| crystal | space group | case | theory | remark | result | experimental value |
|---|---|---|---|---|---|---|
| Na$_{2}$Sr$_{2}$Cd$_{15}$ | R$\bar{3}$m | - | r2SCAN meta-GGA | - | volume 23.9 Å³/atom | - |
| TlCrSeO6 | P312 | - | r2SCAN meta-GGA | - | field gradient Vzz (Tl) -7.03 ×10²¹ V/m²; field gradient's asymmetry (Tl) 0.04; field gradient Vzz (Cr) 1.59 ×10²¹ V/m²; field gradient's asymmetry (Cr) 0.05; quadrupole coupling size (Cr) 5.78 MHz; highest NQR line (Cr) 2.89 MHz | - |
| SrCaSb2As2 | Pm | - | r2SCAN+rVV10 | - | formation energy -0.84 eV/atom | - |
| La$_{3}$Si$_{6}$N$_{11}$ | P4bm | holes in the valence band | r2SCAN+SOC | - | Seebeck coefficient at 900 K (doping 1e+18 per cm³) 686 μV/K; Seebeck coefficient at 900 K (doping 1e+19 per cm³) 488 μV/K; Seebeck coefficient at 900 K (doping 1e+20 per cm³) 291 μV/K; Seebeck coefficient at 900 K (doping 1e+21 per cm³) 107 μV/K | - |
| TmGaO$_{3}$ | Pnma | - | r2SCAN meta-GGA | - | formation energy -3.06 eV/atom | - |
| ZrGeO$_{4}$(001) covered by NiSi(001) | - | - | r2SCAN+rVV10 | - | shortest distance across 1.62 Å; interface dipole 0.773 eV | - |
| SiAs2Te4 | R-3m | holes | r2SCAN+SOC | The undoped crystal's own electrons and holes change the coefficient by 10 μV/K or more up to 10²⁰ per cm³ at 300 K, up to 10²⁰ at 600 K and up to 10²¹ at 900 K, and the second set's often at heavier doping and lower temperature too. Those values, of which some even have their sign reversed, hang on the overlap, and on giving electrons and holes the same relaxation time. r2SCAN can close a real gap. HSE06 gives these bands a gap of 0.02 eV | Seebeck coefficient at 300 K (doping 1e+20 per cm³) 92 μV/K; Seebeck coefficient at 300 K (doping 1e+21 per cm³) 36 μV/K | - |
| In3Ga2 | C2/c | - | r2SCAN meta-GGA | - | mean Bader charge (In) 0.17 e; mean Bader charge (Ga) -0.25 e | - |
| CsLiFe$_{2}$Cl$_{8}$ | C2/m | - | r2SCAN+U+rVV10 | - | energy above hull 33 meV/atom; density 2.63 g/cm³ | - |
| lanthanum sesquioxide | R$\bar{3}$c | (0001) face, 7.7 Å thick layer | HISS+SOC | - | calculated smallest direct gap 3.768 eV | La2O3 (C-form, Ia-3): optical gap = 5.6 eV (film, onset of strong absorption, UV absorption edge) |
| Ag2HgGeSe2S2 | C2 | - | r2SCAN+rVV10 | - | bulk modulus 41 GPa | - |
| Ba$_{2}$MnTe$_{2}$F$_{2}$ | P$\bar{4}$m2 | - | r2SCAN meta-GGA | - | Neel temperature 118 K; mean field temperature 286 K; Curie Weiss temperature -278 K; magnon bandwidth 32 meV; fastest magnon speed 14 km/s; slowest magnon speed 0.91 km/s | - |